At the SevenNet-0 (machine-learned potential) level, PbGaF5 (C2/c) shows a unit cell volume of 465.7 Å³ and a number of formula units Z of 4.

According to LDA, monoclinic AgNCO (P21/m) has a conventional cell volume (8 atoms) of 106.4 Å³.